First-principles data

compound  space group  theory  result  experiment
Hg3HfSe2Cl6  P2_1/c  r²SCAN+rVV10  frequency of the highest phonon mode 332 cm^-1; centroid of the phonon DOS 136 cm^-1; Debye temperature from the mean phonon frequency 261 K; width of the widest forbidden frequency range between phonon bands 30 cm^-1; zero-point energy (ZPE) 25.3 meV per atom; mass-specific isochoric heat capacity at 298 K 0.248 J/(g K)  -
TiS2  R-3m  r²SCAN+rVV10  calculated electronic band gap 0.16 eV  TiS2 (C6, P-3m1): optical gap = 0.7 eV (298 K, Ti1+xS2, x near 0)
NaScSn2Cl8  P2/m  r²SCAN+rVV10  heat of formation -1.76 eV per atom  -
MgHgZnF6  P-31c  DFT (r2SCAN)  electron effective mass in the ab plane 0.53 m_e; electron effective mass m_e* along the c direction 0.52 m_e  -
YNiCu  P-6m2  DFT (r2SCAN)  bulk modulus B 99 GPa  -
Sr4Al6MoO16  I-4m2  DFT (r2SCAN)  heat of formation -3.19 eV per atom  -
tumchaite (Na2ZrSi4O11·2H2O)  -  DFT (r2SCAN)  zz component of the Na electric-field-gradient tensor in its principal axis system 1.05 ×10²¹ V/m²; Na-site field-gradient asymmetry parameter 0.26; Na quadrupolar coupling constant C_Q (absolute value) 2.63 MHz; highest ν_NQR(Na) 1.33 MHz; zz component of the Zr electric-field-gradient tensor in its principal axis system 5.89 ×10²¹ V/m²; Zr-site field-gradient asymmetry parameter 0.61  -
K2RaSnPo4  I-42m  r²SCAN+rVV10  number of 6p electrons per polonium atom in filled states 4.8; VBM-referenced center of mass of the occupied Po 6p partial DOS -1.46 eV  -